{"formula": "SSeTe2V2", "sg": "P3m1, trigonal", "xc": "PBE+D3(BJ)", "cell volume V [Å³]": 122.6, "number of formula units Z": 1}
{"formula": "Bi4CoNi3Zr4", "sg": "P-43m, cubic", "xc": "r2SCAN", "unit-cell volume (Z = 1) [Å³]": 241.4, "volume per atom [Å³]": 20.12}
{"formula": "HfN4Zr3", "sg": "C2/m, monoclinic", "xc": "SevenNet-l3i5 (machine-learned potential)", "unit-cell volume [Å³]": 194.2, "number of formula units Z": 2}
{"formula": "LiAl2TaW2N6", "sg": "Cmc21", "xc": "r2SCAN", "cell volume [Å³]": 486.2, "number of formula units Z": 4, "volume per atom [Å³]": 10.13}
{"formula": "Al3ClK2O12Si3Tl2", "sg": "P23, cubic", "xc": "r2SCAN", "cell volume (Z = 2) [Å³]": 813.7}
{"formula": "CuSSb", "sg": "Pnma, orthorhombic", "xc": "r²SCAN+rVV10", "volume of the conventional unit cell [Å³]": 265.4, "number of atoms in the cell": 12}
{"formula": "BInSb2", "sg": "P3m1, trigonal", "xc": "PBE", "conventional cell volume [Å³]": 106.1, "number of atoms in the cell": 4}
{"formula": "PtSeTe", "sg": "P-3m1", "xc": "optB88-vdW", "unit-cell volume (Z = 2) [Å³]": 145.3}
{"formula": "romarchite (OSn)", "xc": "PBE+D3", "volume of the conventional unit cell (4 atoms) [Å³]": 73.74}
{"formula": "Fr4Po2SeSn", "sg": "Cmc21, orthorhombic", "xc": "r²SCAN+rVV10", "unit cell volume (Z = 4) [Å³]": 1705}
{"formula": "Ge4Pd3Pt", "sg": "Pm, monoclinic", "xc": "LDA", "unit-cell volume (8 atoms) [Å³]": 125.5}
{"formula": "AlSe4V2", "sg": "P21/m, monoclinic", "xc": "r²SCAN+rVV10", "unit cell volume [Å³]": 593.6, "number of formula units Z": 4}